Computed values

1. TiCuZn₂ in P4/mmm: r²SCAN C11 182 GPa, C12 79.4 GPa, C13 107 GPa, C33 161 GPa, C44 106 GPa, C66 64.5 GPa
2. CuGeF6 in P-1: r²SCAN C45 -3.2 GPa, C46 7.3 GPa, C56 17.4 GPa